{"formula": "tetragonal BCuIr₂Y", "sg": "P4/mmm", "xc": "DFT (r2SCAN)", "Y 4d PDOS at E_F (states/eV/Y atom)": 0.090, "Ir 5d PDOS at E_F (states/eV/Ir atom)": 0.15, "Cu 3d PDOS at E_F (states/eV/Cu atom)": 0.046, "B 2p PDOS at E_F (states/eV/B atom)": 0.10}
{"formula": "FeRh3Sb8", "sg": "P2/m", "xc": "DFT (r2SCAN)", "Fe 3d PDOS at E_F (states/eV/Fe atom)": 0.40, "Rh 4d PDOS at E_F (states/eV/Rh atom)": 0.21, "Sb 5s PDOS at E_F (states/eV/Sb atom)": 0.017, "Sb 5p PDOS at E_F (states/eV/Sb atom)": 0.19}
{"formula": "hexagonal AuZn₃", "sg": "P6₃/mmc", "xc": "DFT (r2SCAN)", "Au 5d PDOS at E_F (states/eV/Au atom)": 0.047, "Zn 3d PDOS at E_F (states/eV/Zn atom)": 0.005}
{"formula": "tetragonal InNbTa₂", "sg": "P4/mmm", "xc": "DFT (r2SCAN)", "Ta 5d PDOS at E_F (states/eV/Ta atom)": 0.59, "Nb 4d PDOS at E_F (states/eV/Nb atom)": 0.37, "In 5s PDOS at E_F (states/eV/In atom)": 0.005, "In 5p PDOS at E_F (states/eV/In atom)": 0.063}
{"formula": "hexagonal Co₁₂P₇Pr₂", "sg": "P6̄", "xc": "DFT (r2SCAN)", "Pr 5d PDOS at E_F (states/eV/Pr atom)": 0.37, "Co 3d PDOS at E_F (states/eV/Co atom)": 0.46, "P 3p PDOS at E_F (states/eV/P atom)": 0.21}
{"formula": "Ir2VAl", "sg": "P4/mmm", "xc": "DFT (r2SCAN)", "Ir 5d PDOS at E_F (states/eV/Ir atom)": 0.26, "V 3d PDOS at E_F (states/eV/V atom)": 0.78, "Al 3p PDOS at E_F (states/eV/Al atom)": 0.084}
{"formula": "orthorhombic Au₃BaSb", "sg": "Cmcm", "xc": "r2SCAN+rVV10", "Ba 5d PDOS at E_F (states/eV/Ba atom)": 0.33, "Au 5d PDOS at E_F (states/eV/Au atom)": 0.091, "Sb 5s PDOS at E_F (states/eV/Sb atom)": 0.025, "Sb 5p PDOS at E_F (states/eV/Sb atom)": 0.55}
{"formula": "cubic Ba₂IrO₆Th", "sg": "Fm3̄m", "xc": "DFT (r2SCAN)", "Ba 5d PDOS at E_F (states/eV/Ba atom)": 0.067, "Th 6d PDOS at E_F (states/eV/Th atom)": 0.046, "Th 5f PDOS at E_F (states/eV/Th atom)": 0.12, "Ir 5d PDOS at E_F (states/eV/Ir atom)": 2.52, "O 2p PDOS at E_F (states/eV/O atom)": 0.21}
{"formula": "Y2Ni15Ir2", "sg": "R-3m", "xc": "DFT (r2SCAN)", "Y 4d PDOS at E_F (states/eV/Y atom)": 0.29, "Ni 3d PDOS at E_F (states/eV/Ni atom)": 0.90, "Ir 5d PDOS at E_F (states/eV/Ir atom)": 0.97}
{"formula": "tetragonal MoV₄W₅", "sg": "P4/mmm", "xc": "DFT (r2SCAN)", "V 3d PDOS at E_F (states/eV/V atom)": 0.61, "W 5d PDOS at E_F (states/eV/W atom)": 0.41, "Mo 4d PDOS at E_F (states/eV/Mo atom)": 0.27}
{"formula": "tetragonal Ir₄La₂Si₃V", "sg": "P4̄m2", "xc": "DFT (r2SCAN)", "La 5d PDOS at E_F (states/eV/La atom)": 0.49, "La 4f PDOS at E_F (states/eV/La atom)": 0.078, "V 3d PDOS at E_F (states/eV/V atom)": 0.89, "Ir 5d PDOS at E_F (states/eV/Ir atom)": 0.26, "Si 3p PDOS at E_F (states/eV/Si atom)": 0.27}
{"formula": "Pt2FeAl", "sg": "Pmmm", "xc": "DFT (r2SCAN)", "Pt 5d PDOS at E_F (states/eV/Pt atom)": 0.25, "Fe 3d PDOS at E_F (states/eV/Fe atom)": 0.94, "Al 3p PDOS at E_F (states/eV/Al atom)": 0.20}
{"formula": "orthorhombic AlGe₅Y₅", "sg": "Cmcm", "xc": "DFT (r2SCAN)", "Y 4d PDOS at E_F (states/eV/Y atom)": 0.66, "Al 3p PDOS at E_F (states/eV/Al atom)": 0.12, "Ge 4s PDOS at E_F (states/eV/Ge atom)": 0.017, "Ge 4p PDOS at E_F (states/eV/Ge atom)": 0.22}
{"formula": "monoclinic FeSc₂SiSn", "sg": "C2/m", "xc": "DFT (r2SCAN)", "Sc 3d PDOS at E_F (states/eV/Sc atom)": 0.60, "Fe 3d PDOS at E_F (states/eV/Fe atom)": 0.69, "Sn 5s PDOS at E_F (states/eV/Sn atom)": 0.012, "Sn 5p PDOS at E_F (states/eV/Sn atom)": 0.16, "Si 3p PDOS at E_F (states/eV/Si atom)": 0.12}
{"formula": "rhombohedral Al₂Ca₃Pt₇", "sg": "R3̄m", "xc": "DFT (r2SCAN)", "Ca 3d PDOS at E_F (states/eV/Ca atom)": 0.22, "Pt 5d PDOS at E_F (states/eV/Pt atom)": 0.26, "Al 3p PDOS at E_F (states/eV/Al atom)": 0.42}
{"formula": "monoclinic AgAl₃Ca₃", "sg": "C2/m", "xc": "DFT (r2SCAN)", "Ca 3d PDOS at E_F (states/eV/Ca atom)": 0.49, "Ag 4d PDOS at E_F (states/eV/Ag atom)": 0.063, "Al 3p PDOS at E_F (states/eV/Al atom)": 0.83}